DFT results

Task: estimate the r2SCAN+rVV10 result for Ba/Zr-doped TiO2 glass (10 cation % Ba and 5 cation % Zr) (remark: a learned potential made the glass; this method failed its lab check; its conductivities tend to be low).
Answer: Allen-Feldman thermal conductivity at 300 K 1.05 W/(m K) and thermal diffusivity at 300 K 0.413 mm²/s

Q: What does r2SCAN+rVV10 give for Sn-In-Zn-Ga-O glass (cation ratio Sn:In:Zn:Ga = 29:28:25:18) (remark: a learned potential made the glass; this method failed its lab check; its conductivities tend to be low)?
A: The Allen-Feldman thermal conductivity at 300 K is 0.798 W/(m K) and the thermal diffusivity at 300 K is 0.312 mm²/s.